Mg₂PuOsO₈ in Cmmm
functional: r²SCAN
energy above hull: 30 meV/atom
cohesive energy: 5.41 eV/atom
density: 7.26 g/cm³

YRh₃B₂ in P6/mmm
functional: r²SCAN
rms displacement along one axis at 0 K (Y): 0.041 Å
rms displacement along one axis at 0 K (Rh): 0.036 Å
rms displacement along one axis at 0 K (B): 0.064 Å

FrLiZnSe₂ in I4̄m2
functional: r²SCAN with spin–orbit coupling
valence split off energy: 0.49 eV
valence spin splitting: 0.00 meV
conduction spin splitting: 0.00 meV
conduction spin splitting coefficient α: 0.05 eV Å

Ti₂FePtSb₂ in I4̄2d, free holes
functional: r²SCAN with spin–orbit coupling
remark: The undoped crystal's own electrons and holes change the coefficient by 10 μV/K or more up to 10¹⁹ per cm³ at 900 K, and the second set's often at heavier doping and lower temperature too. Those values hang on the gap, and on giving electrons and holes the same relaxation time. HSE06 gives these bands a gap of 1.55 eV
highest power factor over relaxation time (300 K): 23 ×10¹⁰ W/(m K² s)
highest power factor over relaxation time (600 K): 49 ×10¹⁰ W/(m K² s)
highest power factor over relaxation time (900 K): 60 ×10¹⁰ W/(m K² s)

Rb₃NaZn₂H₈ in P3̄m1
functional: r²SCAN
electron density of states mass: 1.3 m_e
effective density of conduction states at 300 K: 3.7e+19 per cm³
distance to the next conduction band: 0.80 eV
hole mass: 1.6 m_e
hole density of states mass: 3.3 m_e
effective density of valence states at 300 K: 1.5e+20 per cm³

Au₃In–Ga₂AsSb(001) interface
functional: r²SCAN
interface energy: 0.28 J/m²

SrPd₄P₂ in Cmmm
functional: r²SCAN
states at the Fermi level: 0.44 per eV per atom

LaTa₃O₉ in Pnma, Zr substituting for La, in the growth regime where the defect forms most readily
functional: r²SCAN with HSE06 band edges
remark: further charges may be stable
formation energy with Fermi level at valence band top (charge +1): -2.25 eV